Crystal & Symmetry & System & Functional & Remark & Result \\
\hline
SiPN3 & P21 & - & r2SCAN shifted to the HSE06 gap & - & refractive index at 589 nm for light polarized at 8° to a 1.93; refractive index for 589 nm light polarised parallel to the b-axis 1.95; refractive index approximately perpendicular to (001) at a wavelength of 589 nm 2.03 \\
IrTc & P-6m2, No. 187 & Mössbauer hyperfine parameters of 193Ir & r²SCAN & - & δ_IS (Ir, rel. to Ir metal) 0.67 mm/s \\
ordered SrSn0.5Ge0.5Se2 & P2/m, No. 10 & - & HSE & - & calculated energy band gap 1.56 eV \\
InAu4Ti3 & P4/mmm, No. 123 & - & r²SCAN & - & NN Ti–Au separation 2.83 Å; NN Au–In separation 2.92 Å \\
Sc2Ag2Sr3O5S2 & I4/mmm, No. 139 & - & r²SCAN & - & principal EFG component V_zz at the Ag site -1.55 ×10²¹ V/m²; EFG asymmetry parameter η at the Ag site 0.00; principal EFG component V_zz at the Sc site 6.25 ×10²¹ V/m²; EFG asymmetry parameter η at the Sc site 0.00; magnitude of the Sc quadrupole coupling constant 33.3 MHz; Sc NQR frequency ν_NQR (highest line) 7.13 MHz \\
BaPtO3 & P63cm & - & r²SCAN & - & calculated band gap of the nonpolar reference structure 2.34 eV \\
Pd6ZrMg5 & Immm, No. 71 & (011) face, outermost layer half a layer of Mg, subsurface Pd, Mg, Pd, Mg, Pd and Zr & r²SCAN & - & tensile surface stress τ averaged over in-plane directions 1.1 N/m \\
Au2Pd9Cr & P4/mmm, No. 123 & - & MACE-MPA-0 (machine-learned potential) & - & atomic volume 15.7 Å^3/atom \\
CuPtF6 & P-1 & - & r²SCAN & - & relative change in magnetic moment per unit volumetric strain, (dM/M)/(dV/V) 0.02; incompressibility K 42.9 GPa \\
CsClF4 & I4/mcm, No. 140 & - & r²SCAN & - & NN Cl–F separation 1.82 Å; NN Cs–F separation 3.06 Å \\
Li4NCl & R-3m, No. 166 & - & rev-vdW-DF2 & doubtful & hole conductivity effective mass (directional harmonic mean) 0.970 m0 \\
trigonal TiSe2(0001) on top of scheelite-type ZrGeO4(112) & - & - & r2SCAN+rVV10 & this method failed a lab check: work of separation & work of separation per unit area 0.402 J/m^2 \\
Ba2GeSe4 & P21/m & at 300 K & r2SCAN+rVV10 & - & upper cut-off frequency enclosing 50% of the integrated spectral thermal conductivity κ(ω) 25 cm-1; upper cut-off frequency enclosing 90% of the integrated spectral thermal conductivity κ(ω) 106 cm-1 \\
BaCu2In & P63/mmc & - & r²SCAN & - & reflectance at a wavelength of 450 nm 37 %; reflectance at a wavelength of 550 nm 58 %; reflectance at a wavelength of 633 nm 61 %; reflectance at a wavelength of 650 nm 61 % \\
RbIrF6 & R-3m & - & r²SCAN & - & number of electrons in occupied 4p states per Rb atom 6.0; band center ε_4p − E_VBM of occupied Rb states -8.55 eV; number of electrons in occupied 5d states per Ir atom 6.0; band center ε_5d − E_VBM of occupied Ir states -4.82 eV; number of electrons in occupied 2p states per F atom 5.5; band center ε_2p − E_VBM of occupied F states -4.23 eV \\
beta-hafnium nitride iodide & - & for T = 600 K & r2SCAN+rVV10 & - & lattice thermal conductivity (k_L) 6.1 W m⁻¹ K⁻¹; k_L (no isotope scattering) 6.1 W m⁻¹ K⁻¹; κ_lat (grain size 100 nm) 4.4 W m⁻¹ K⁻¹; lattice thermal diffusivity α_L 3.2 mm²/s; isochoric heat capacity per unit volume 1.91 MJ/(m³ K); heat-capacity-weighted anharmonic phonon linewidth as a percentage of frequency 2.0 \\